Computed values

According to r2SCAN, Cr2O4(OH)·H2O [P1] has a largest atom-resolved magnetic moment of 2.20 μ_B, a saturation magnetisation μ_0M_s of 0.00 T and a ferromagnetic stabilization energy relative to the lowest competing magnetic order of -13 meV per magnetic atom.